Compound	Space group	Functional	Remark	K/G	Longitudinal wave velocity [km/s]	Transverse elastic wave velocity v_t [km/s]	Mean acoustic wave velocity [km/s]	Θ_D [K]	Minimum lattice contribution to the thermal conductivity [W/mK]
monoclinic CaZr5N6	No. 12	DFT-r2SCAN	metallic, and in good metals electrons carry most of the heat	1.44	8.36	5.02	5.55	716	1.9